First-principles data

cubic NbO(100) grown on cubic NdHg(100); r2SCAN+rVV10; work of separation 2.22 J/m²; minimum atom–atom distance between film and substrate 2.60 Å; contact potential V<sub>c</sub> 0.20 eV
P-3m1 CaO2H2(0001) on Fm-3m LiCl(100); r2SCAN+rVV10; work of separation 0.231 J/m²; minimum atom–atom distance between film and substrate 2.36 Å; interface dipole barrier -0.384 eV
W-terminated WC(0001) with a Zn(0001) overlayer; r2SCAN+rVV10; work of separation 2.95 J/m²; W<sub>adh</sub> (upper limit 2 × metal surface energy) 1.15 J/m²; Young's contact angle 0 degrees; interface spacing 2.26 Å
I4/mcm CuAl2(101) on Pnma Pt3Ge2(001); r2SCAN+rVV10; work of separation 2.63 J/m²; minimum atom–atom distance between film and substrate 2.33 Å; contact potential V<sub>c</sub> -0.231 eV
cubic PdAs<sub>2</sub>(111) grown on trigonal La<sub>2</sub>O<sub>2</sub>Se(0001); r2SCAN+rVV10 (remark: this method failed a lab check: work of separation); work of separation 1.27 J/m²
P4/mbm Hf3Ge2(100) on R-3m PtCoO2(0001); r2SCAN+rVV10; work of separation 6.23 J/m²; minimum atom–atom distance between film and substrate 2.45 Å; contact potential V<sub>c</sub> -1.82 eV
Pd(001) on HfGeO4(001) (scheelite structure); r2SCAN+rVV10 (remark: this method failed a lab check: a work of adhesion's change between two substrates); work of separation 1.08 J/m²; W<sub>adh</sub> (upper limit 2 × metal surface energy) 1.08 J/m²; Young's contact angle 119 degrees
Pna21 ZnGeN2(010) on P31c Si3N4(10-10); r2SCAN+rVV10; work of separation 2.63 J/m²; minimum atom–atom distance between film and substrate 1.78 Å; interface dipole barrier -1.82 eV
P-3m1 Sc2C(01-11) on P21/c HfO2(11-1); r2SCAN+rVV10 (remark: this method failed a lab check: work of separation); work of separation 2.28 J/m²
tetragonal TiAl<sub>3</sub>(101) grown on orthorhombic K<sub>2</sub>PtS<sub>2</sub>(011); r2SCAN+rVV10 (remark: this method failed a lab check: work of separation); work of separation 0.701 J/m²
cubic YNi<sub>2</sub>(110) grown on cubic Mo<sub>3</sub>Al<sub>2</sub>C(110), lattice match 2; r2SCAN+rVV10; work of separation 4.22 J/m²; minimum atom–atom distance between film and substrate 2.28 Å; contact potential V<sub>c</sub> -0.0393 eV
orthorhombic SrHfO<sub>3</sub>(001) grown on cubic GaAs(110); r2SCAN+rVV10; work of separation 1.29 J/m²; minimum atom–atom distance between film and substrate 1.93 Å; interface dipole barrier -1.46 eV
cubic FeCo(110) grown on orthorhombic SrZrO<sub>3</sub>(001); r2SCAN+rVV10 (remark: this method failed a lab check: work of separation); work of separation 1.55 J/m²
cubic Th(100) grown on monoclinic Bi<sub>2</sub>In<sub>4</sub>S<sub>9</sub>(100); r2SCAN+rVV10 (remark: this method failed a lab check: work of separation); work of separation 2.74 J/m²
cubic Al(111) grown on orthorhombic NbB(010), lattice match 4; r2SCAN+rVV10; work of separation 3.74 J/m²; minimum atom–atom distance between film and substrate 2.35 Å; contact potential V<sub>c</sub> 0.0456 eV
cubic GaAs(110) grown on cubic Rb<sub>2</sub>SnCl<sub>6</sub>(110); r2SCAN+rVV10; work of separation 0.36 J/m²; minimum atom–atom distance between film and substrate 2.25 Å; interface dipole barrier 0.03 eV